r2SCAN gives NiRhSn2 (space group Pmc21) a permittivity at 633 nm (ε1) of -0.91 and a permittivity at 633 nm (ε2) of 18.

r2SCAN gives BaCuZn (space group P63/mmc) a permittivity at 633 nm (ε1) of -12 and a permittivity at 633 nm (ε2) of 10.

r2SCAN predicts that Ba2CuAu3 (space group Fmmm) has a permittivity at 633 nm (ε1) of -2.9 and a permittivity at 633 nm (ε2) of 14.

r2SCAN gives Ca2Ni2Zn (space group C2/c) a permittivity at 633 nm (ε1) of -6.6 and a permittivity at 633 nm (ε2) of 19.

r2SCAN predicts that CaPt2Al2 (space group P4/nmm) has a permittivity at 633 nm (ε1) of -14 and a permittivity at 633 nm (ε2) of 15.

r²SCAN+rVV10 gives CuNb2Te4 (space group P3m1) a permittivity at 633 nm (ε1) of 17 and a permittivity at 633 nm (ε2) of 11.

r2SCAN gives Tm2Ni3B6 (space group Cmmm) a permittivity at 633 nm (ε1) of -5.1 and a permittivity at 633 nm (ε2) of 20.

r2SCAN gives Ba2Pd6SnP (space group R-3m) a permittivity at 633 nm (ε1) of 1.4 and a permittivity at 633 nm (ε2) of 16.

r2SCAN gives SrAg2GaGe (space group Imm2) a permittivity at 633 nm (ε1) of 7.0 and a permittivity at 633 nm (ε2) of 21.

r2SCAN gives La2TaPt4Ge3 (space group P-4m2) a permittivity at 633 nm (ε1) of 8.3 and a permittivity at 633 nm (ε2) of 16.

r2SCAN gives Ti4WRu5 (space group P4/mmm) a permittivity at 633 nm (ε1) of 19 and a permittivity at 633 nm (ε2) of 33.

r2SCAN gives ReRh2Pt2 (space group I4/mmm) a permittivity at 633 nm (ε1) of -21 and a permittivity at 633 nm (ε2) of 36.

r2SCAN gives Ta2NbRh3 (space group P4/mmm) a permittivity at 633 nm (ε1) of 7.1 and a permittivity at 633 nm (ε2) of 31.

r2SCAN gives BaSrZrNbO6 (space group F-43m) a permittivity at 633 nm (ε1) of 1.6 and a permittivity at 633 nm (ε2) of 0.16.

r2SCAN gives Pd5GaAl2 (space group Pbam) a permittivity at 633 nm (ε1) of -7.6 and a permittivity at 633 nm (ε2) of 18.

r2SCAN gives SrLaRhO4 (space group I4mm) a permittivity at 633 nm (ε1) of 7.9 and a permittivity at 633 nm (ε2) of 2.4.

r2SCAN predicts that BaLaIn4 (space group F-43m) has a permittivity at 633 nm (ε1) of -0.99 and a permittivity at 633 nm (ε2) of 18.

r2SCAN predicts that TiPdPtGa (space group I-4m2) has a permittivity at 633 nm (ε1) of 4.7 and a permittivity at 633 nm (ε2) of 21.

r2SCAN gives CrZn12 (space group I4/mmm) a permittivity at 633 nm (ε1) of -8.4 and a permittivity at 633 nm (ε2) of 37.

r2SCAN gives HfIr6Si4 (space group P-6m2) a permittivity at 633 nm (ε1) of 12 and a permittivity at 633 nm (ε2) of 22.

r2SCAN predicts that Rh4PdIn5 (space group P4/mmm) has a permittivity at 633 nm (ε1) of -1.3 and a permittivity at 633 nm (ε2) of 13.

r2SCAN gives Ca2RhSi3 (space group Fmmm) a permittivity at 633 nm (ε1) of -0.48 and a permittivity at 633 nm (ε2) of 12.

r2SCAN predicts that LaMnAuGe2 (space group I-4m2) has a permittivity at 633 nm (ε1) of 9.7 and a permittivity at 633 nm (ε2) of 17.

r2SCAN predicts that Sc3PdAu2In3 (space group P-62m) has a permittivity at 633 nm (ε1) of 0.02 and a permittivity at 633 nm (ε2) of 30.